According to rev-vdW-DF2, B₃InN₃P [Amm2] has a cell volume (Z = 2) of 313.4 Å³.

According to r²SCAN, SiSn₂Zr₅ [Cmcm] has a unit cell volume of 691.5 Å³ and a number of formula units Z of 4.

According to r²SCAN, Cu2MnGeTe4 [I-4] has a unit cell volume of 446.1 Å³, a number of atoms in the cell of 16 and a volume per atom of 27.88 Å³.

According to PBEsol, La3LuS4 [Cmmm] has a unit cell volume of 368.0 Å³ and a number of formula units Z of 2.

At the PBEsol level, IrRu [P4/mmm] shows a unit cell volume (Z = 1) of 27.39 Å³.

At the r2SCAN+rVV10 level, Ba₇NP₃ [Cmcm] shows a volume of the unit cell of 1517 Å³ and a number of atoms in the cell of 44.

At the r²SCAN level, Ag₃In₄Sr₂Zn [P4̄m2] shows a conventional cell volume (10 atoms) of 251.0 Å³ and a volume per atom of 25.10 Å³.

At the PBE level, hcp Ag [P6₃/mmc] shows a unit cell volume of 35.78 Å³ and a number of atoms in the cell of 2.

According to PBEsol, CdO₃Sn [R32] has a volume of the unit cell (hexagonal axes, Z = 6) of 388.9 Å³ and a volume per atom of 12.96 Å³.

At the MACE-MPA-0 (machine-learned potential) level, Al₂BGaSb₄ [Pmm2] shows a cell volume (Z = 1) of 214.0 Å³.

According to r2SCAN+U, cubic double perovskite CoFeLa₂O₆ has a conventional cell volume (40 atoms) of 455.6 Å³.

According to r2SCAN+D3(BJ), Zn3GaAlS6 [R3m] has a volume of the unit cell (hexagonal axes) of 629.9 Å³ and a number of formula units Z of 3.

At the optB88-vdW level, LiOH [P4/nmm] shows a conventional cell volume (6 atoms) of 53.22 Å³.

According to r²SCAN, Lu2Pt2O7 [Fd-3m] has a cell volume (Z = 8) of 1033 Å³.

According to r²SCAN, GeSi [Pmma] has a unit-cell volume of 85.33 Å³, a number of formula units Z of 2 and a volume per atom of 21.33 Å³.

According to PBEsol, ZnMoO4 [P2/c] has a volume of the unit cell of 129.7 Å³ and a number of formula units Z of 2.

At the r²SCAN level, Pr2Ti2O7 [Fd-3m] shows a conventional cell volume (Z = 8) of 1118 Å³.

At the r2SCANh level, ordered Sr₅.₇₅Ca₀.₂₅SnO₈ [Cmmm] shows a unit cell volume (120 atoms) of 2054 Å³ and a volume per atom of 17.12 Å³.

According to PET-MAD-S 1.6+D3(BJ) (machine-learned potential), BaF₆Si [Fm3̄m] has a volume of the unit cell (Z = 4) of 627.6 Å³.

At the PBE+U level, Ag₂F₇NiV [Imma] shows a volume of the unit cell of 616.0 Å³ and a number of atoms in the cell of 44.

According to PET-MAD-S 1.6 (machine-learned potential), CGeSi₂ [Fmm2] has a cell volume (Z = 4) of 261.2 Å³.

According to r²SCAN, BaSr3 [Fm-3m] has a unit cell volume (16 atoms) of 925.4 Å³.

According to PBE, N₂OTi₂ [Cmc2₁] has a cell volume V (20 atoms) of 333.4 Å³.

According to PBEsol, Ag₃Ga₂LaO₆ [C2/m] has a conventional cell volume of 331.0 Å³, a number of atoms in the cell of 24 and a volume per atom of 13.79 Å³.